Computed values

orthorhombic BiSc₃Te₂ (Immm, orthorhombic) by GGA-PBEsol -> modulus of elasticity in shear 34 GPa, Young modulus 88 GPa
tetragonal Ca₃ZnON₂ (P4/mmm, tetragonal) by HSE06 with spin–orbit coupling -> thermopower of the undoped material at 900 K assuming DOS-proportional scattering 155 μV/K
orthorhombic Nb₃GaC (Cmcm, orthorhombic) by r²SCAN -> resistivity at 300 K with current parallel to a 38 μΩ·cm, b-axis resistivity at 300 K 85 μΩ·cm, resistivity ρc at T = 300 K 44 μΩ·cm
MgInAlSe3S (P1) by GGA-PBEsol -> one-third of the trace of the high-frequency dielectric tensor 5.934, directionally averaged long-wavelength refractive index 2.436
tetragonal In₂TeS₄ (I4/m, tetragonal), CB electrons by r²SCAN with spin–orbit coupling -> maximum power factor divided by relaxation time at 300 K 8.9 ×10¹⁰ W/(m K² s), maximum power factor divided by relaxation time at 600 K 22 ×10¹⁰ W/(m K² s), maximum power factor divided by relaxation time at 900 K 35 ×10¹⁰ W/(m K² s)
cubic SmRh(110) grown on tetragonal SrCu₂O₂(100) by r²SCAN+rVV10 (remark: this method failed a lab check: work of separation) -> work of separation per unit area 1.70 J m⁻²
orthorhombic CsHBrCl (Ima2, orthorhombic) by HSE -> computed energy band gap 5.86 eV
hexagonal TiBr₂ (titanium(II) bromide) (P6₃/mmc, hexagonal) by optB86b-vdW -> mass per unit volume 5.09 g/cm³, energy above the convex hull of competing phases 19 meV per atom; vs measured: TiBr2 (CdI2 type, P-3m1): density 4.66 g/cm³ (X-ray diffraction)